Formula; Symmetry; Theory; Result
Al1 O3 Sc1; P3m1; DFT-PBEsol; unit cell volume (5 atoms) 55.31 Å³
B2 Ba1 Ir2; I4/mmm; DFT (r2SCAN); "unit cell volume 177.7 Å³; number of formula units Z 2"
Al3 N4 Ti1; Pm-3m; PET-OMat-S (machine-learned potential); "unit cell volume 70.64 Å³; number of formula units Z 1"
Cd5 O6 Zn1; P-4m2; PBEsol+D3(BJ)+U; unit cell volume (Z = 1) 220.4 Å³
F3 O4 P1 Sn3; R3; r2SCAN+rVV10; unit cell volume (hexagonal axes, Z = 3) 546.5 Å³
TaVRu2; P4/mmm; DFT-PBEsol; unit cell volume (4 atoms) 57.56 Å³
Co2 Pd1 Pt5; I4/mmm; r2SCAN+rVV10; unit cell volume (16 atoms) 228.3 Å³
Mn2 Na1 Sb1 Te1; I4_1md; r2SCAN+rVV10; unit cell volume (20 atoms) 536.2 Å³
CdO; Fm-3m; DFT (r2SCAN); unit cell volume (8 atoms) 105.5 Å³
Sn2S3Se; P1; PET-OMat-S+D3(BJ) (machine-learned potential); unit cell volume (6 atoms) 141.3 Å³
ruthenium monoboride; Immm; PET-MAD-S 1.6 (machine-learned potential); unit cell volume (Z = 4) 81.48 Å³
Rh1 Sn2; Fm-3m; hybrid DFT (HSE06); "unit cell volume 252.2 Å³; number of formula units Z 4"
Br1 Ca2 H3; P-3m1; PET-OMat-S (machine-learned potential); unit cell volume (Z = 1) 91.54 Å³
Fe2 Ge1 O7 Sr2; P2_1; r2SCAN+U; "unit cell volume 357.8 Å³; number of atoms in the cell 24"
ordered Ge0.25Si0.75; P-4m2; DFT-PBEsol; unit cell volume (4 atoms) 82.44 Å³
rock-salt tin selenide; -; DFT (LDA); unit cell volume (Z = 4) 206.0 Å³
Cu2 Nb1 Ti1; Pmm2; optB86b-vdW; "unit cell volume 58.70 Å³; number of atoms in the cell 4; volume per atom 14.68 Å³"
N1 Ti1 Zr2; P6_3/mmc; DFT (r2SCAN); unit cell volume (8 atoms) 134.4 Å³
B2 N1 P1; P-4m2; DFT (r2SCAN); unit cell volume (Z = 1) 34.83 Å³
Cu4 Nb1; P2/m; DFT (r2SCAN); "unit cell volume 1018 Å³; number of formula units Z 16"
SnGe2Se6; I-42d; DFT (r2SCAN); "unit cell volume 1072 Å³; number of atoms in the cell 36; volume per atom 29.79 Å³"
AuSbS2; R-3m; PET-OMAD-S (machine-learned potential); "unit cell volume (hexagonal axes, Z = 3) 237.6 Å³; volume per atom 19.80 Å³"
GeTeS4; P1; r2SCAN+rVV10; "unit cell volume (72 atoms) 1887 Å³; volume per atom 26.21 Å³"
K2 Mn1 Na1 O4; P2_1/m; r2SCAN+U; "unit cell volume 258.1 Å³; number of atoms in the cell 16; volume per atom 16.13 Å³"